DFT results

Formula	Space group	Case	Theory	Remark	Result
La-Pd-Zn compound LaPd4Zn	Cmmm	biaxially strained by -4.5% in the (100) plane, cell otherwise fixed	HISS	-	lowest optical-branch frequency at the BZ center (negative for an imaginary mode) 41.61 cm^-1
Sr-Mg-Zn compound SrMg9Zn3	C2/m	-	r²SCAN	-	heat of formation -0.09 eV per atom
Hf2Fe7	C2/m	-	PBEsol	-	mean bond length at the Hf site for 16-fold coordination 2.865 Å
V-Nb-Mn compound VNb2Mn3	P4/mmm	-	PET-OMat-S (machine-learned potential)	-	lowest optical-branch frequency at the BZ center (negative for an imaginary mode) 98.28 cm^-1
Sc2MgMn	P4/mmm	-	r²SCAN	-	plasma energy ħω_p 3.62 eV; √⟨v_F²⟩ 3.37 ×10⁵ m/s; resistivity–mean free path product (ρλ) 15.4 ×10⁻¹⁶ Ω m²; minimum plasma frequency 3.20 eV; ω_p,max 3.82 eV; figure of merit ρλ along the optimal transport axis 15.3 ×10⁻¹⁶ Ω m²
Th2TlH4	I4/mcm	-	r²SCAN	-	D(E_F) 0.19 per eV per atom
Ca2VO4Br	Pbcm	-	r²SCAN with spin–orbit coupling	-	spin splitting of the valence band 0.00 meV; k-linear spin-splitting coefficient of the valence band 0.00 eV Å; spin splitting of the conduction band 0.00 meV; SOC-induced spin-splitting parameter α (conduction band) 0.00 eV Å
Y-Co-Al compound Y3Co6Al2	Im-3m	-	r²SCAN	-	4d-projected electron count per Y site in the occupied bands 2.3; occupied Y 4d band centre relative to E_F -2.15 eV; 3d-projected electron count per Co site in the occupied bands 7.8; occupied Co 3d band centre relative to E_F -2.18 eV; 3p-projected electron count per Al site in the occupied bands 2.5; occupied Al 3p band centre relative to E_F -2.90 eV
niobium nickel arsenide NbNiAs	Pnma	-	HSE06 with spin–orbit coupling	-	intrinsic σ/τ along c at 300 K 90 ×10¹⁸ per Ω m s; intrinsic σ/τ along c at 600 K 100 ×10¹⁸ per Ω m s; intrinsic σ/τ along c at 900 K 120 ×10¹⁸ per Ω m s
Li-Sr-Pd compound LiSrPd	P4/nmm	-	r²SCAN	-	interband ε_2 averaged over 800–2500 nm 20
ordered Cd0.2Zn0.8O	I-4	(100) slab, film thickness 14.7 Å	HSE03	doubtful: it includes the strain energy of another functional's geometry	surface energy 1.47 J/m²
C17H13F4NOS	P-1	-	r²SCAN+rVV10 shifted to the HSE06 gap	-	static refractive index n(0) 1.79; clamped-ion dielectric permittivity ε(∞) 3.19; refractive index at 589 nm 1.84; zero-frequency electronic birefringence Δn(0) 0.328; double refraction for 589 nm light 0.380; constringence 20